Computed values

DD-RSH-CAM predicts that Si on Al's site in AgAl3As2Te2 (P-4m2) (site 1d at 0 0 0.5) (remark: further charges may be stable) has a (−/+) transition level above the valence band of 1.39 eV and a (−/+) transition level below the conduction band of 0.34 eV.

r2SCAN gives palladium indium oxide (Pd3InO6) (#65) a Pd 4d projected DOS at the Fermi level (states/eV per Pd atom) of 0.31, an In 5s projected DOS at the Fermi level (states/eV per In atom) of 0.002, an In 5p projected DOS at the Fermi level (states/eV per In atom) of 0.050 and an O 2p projected DOS at the Fermi level (states/eV per O atom) of 0.11.

r2SCAN gives magnesium palladium selenide (Mg2Pd8Se) (#71) an electric field gradient (EFG) Vzz at magnesium nuclei of -0.36 ×10²¹ V/m², an asymmetry parameter of the electric field gradient at Mg of 0.28, a magnitude of e²qQ/h at the Mg site of 1.73 MHz, a highest Mg NQR frequency of 0.512 MHz, an electric field gradient (EFG) Vzz at selenium nuclei of -6.10 ×10²¹ V/m² and an asymmetry parameter of the electric field gradient at Se of 0.72.

r²SCAN+rVV10 with HSE06 band edges predicts that a ZrN(100) contact to BaCO3(001) (remark: this method failed a lab check: a barrier's change between two metals on one substrate) has an n-type Schottky barrier height of 0.455 eV and a p-type Schottky barrier height of 5.81 eV.

r²SCAN+rVV10 gives potassium yttrium scandium sulfide (K3Y2ScS6) (#12) a V/N of 24.6 A^3/atom.

PBEsol predicts that intermetallic Pd8Sn3 (#12) (+1.5% uniaxial strain along [100]) has a V/N of 15.9 A^3/atom.

r2SCAN gives intermetallic CoIr3 (#123) a slope of ln(magnetic moment) vs. ln(volume) of 1.37 and a bulk modulus (K) of 318 GPa.

r²SCAN+rVV10 predicts that ScAl3(111) with an Ag(111) overlayer has a work of separation of 2.44 J/m², a shortest nearest-neighbor distance across the interface of 2.74 Å and a contact potential difference (CPD) of 0.11 eV.